At the r2SCAN+U level, the barium iron oxide BaFe₄O₇ in P6₃/m (600 K) shows a cubic-to-harmonic force ratio in percent at classical thermal displacements of 25, a percentage share of four-phonon interactions in the scattering of heat-conducting phonons of 12 and a percentage of κ_lat carried by phonon coherences of 24.
According to r2SCAN, the strontium aluminum tantalum oxide SrAlTaO₅ in C2/c (300 K) has a cubic-to-harmonic force ratio in percent at classical thermal displacements of 15, a percentage share of four-phonon interactions in the scattering of heat-conducting phonons of 9 and a percentage of κ_lat carried by phonon coherences of 9.
At the r2SCAN+U level, the cobalt iron tin oxide Co₂FeSnO₆ in R3 (600 K) shows a cubic-to-harmonic force ratio in percent at classical thermal displacements of 20, a percentage share of four-phonon interactions in the scattering of heat-conducting phonons of 6 and a percentage of κ_lat carried by phonon coherences of 7.
According to r2SCAN, Ca₃B₂N₄ in Pnnm (300 K) has a cubic-to-harmonic force ratio in percent at classical thermal displacements of 16, a percentage share of four-phonon interactions in the scattering of heat-conducting phonons of 11 and a percentage of κ_lat carried by phonon coherences of 39.
According to r2SCAN+U, the titanium vanadium oxide TiVO₄ in Cm (600 K) has a cubic-to-harmonic force ratio in percent at classical thermal displacements of 20, a percentage share of four-phonon interactions in the scattering of heat-conducting phonons of 12 and a percentage of κ_lat carried by phonon coherences of 13.
According to r2SCAN, scheelite-type YAsO₄ in I4₁/a (600 K) has a cubic-to-harmonic force ratio in percent at classical thermal displacements of 19, a percentage share of four-phonon interactions in the scattering of heat-conducting phonons of 6 and a percentage of κ_lat carried by phonon coherences of 9.
According to r2SCAN+rVV10, Ba₂ZnSbN in P2₁/m (600 K) has a cubic-to-harmonic force ratio in percent at classical thermal displacements of 29, a percentage share of four-phonon interactions in the scattering of heat-conducting phonons of 17 and a percentage of κ_lat carried by phonon coherences of 14.
According to r2SCAN+rVV10, the potassium gold selenide KAuSe₂ in P4/mbm (300 K) has a cubic-to-harmonic force ratio in percent at classical thermal displacements of 20, a percentage share of four-phonon interactions in the scattering of heat-conducting phonons of 13 and a percentage of κ_lat carried by phonon coherences of 2.
At the r2SCAN level, thiospinel Co₂MnS₄ (300 K) shows a cubic-to-harmonic force ratio in percent at classical thermal displacements of 16, a percentage share of four-phonon interactions in the scattering of heat-conducting phonons of 4 and a percentage of κ_lat carried by phonon coherences of 2.
At the r2SCAN level, the Cs-Rb-Mg-Pb compound CsRb₃Mg₂Pb₂ in Pm (300 K) shows a cubic-to-harmonic force ratio in percent at classical thermal displacements of 26, a percentage share of four-phonon interactions in the scattering of heat-conducting phonons of 16 and a percentage of κ_lat carried by phonon coherences of 12.
According to r2SCAN, Li₂CuP₂O₇ in C2/c (300 K) has a cubic-to-harmonic force ratio in percent at classical thermal displacements of 14.
At the r2SCAN level, Sc2Se2S in Immm (at 600 K) shows a cubic-to-harmonic force ratio in percent at classical thermal displacements of 25, a percentage share of four-phonon interactions in the scattering of heat-conducting phonons of 13 and a percentage of κ_lat carried by phonon coherences of 6.
At the r2SCAN+rVV10 level, the tantalum sulfide TaS₄ in C2/c (300 K) shows a cubic-to-harmonic force ratio in percent at classical thermal displacements of 16, a percentage share of four-phonon interactions in the scattering of heat-conducting phonons of 12 and a percentage of κ_lat carried by phonon coherences of 2.
According to r2SCAN, NiAs-type MnSe (300 K) has a cubic-to-harmonic force ratio in percent at classical thermal displacements of 21, a percentage share of four-phonon interactions in the scattering of heat-conducting phonons of 16 and a percentage of κ_lat carried by phonon coherences of 8.
According to r2SCAN+U, Zn2Cr3O8 in P63mc (at 300 K) has a cubic-to-harmonic force ratio in percent at classical thermal displacements of 15, a percentage share of four-phonon interactions in the scattering of heat-conducting phonons of 5 and a percentage of κ_lat carried by phonon coherences of 6.
According to r2SCAN+rVV10, BiAsSe in Pnma (at 600 K) has a cubic-to-harmonic force ratio in percent at classical thermal displacements of 26, a percentage share of four-phonon interactions in the scattering of heat-conducting phonons of 20 and a percentage of κ_lat carried by phonon coherences of 8.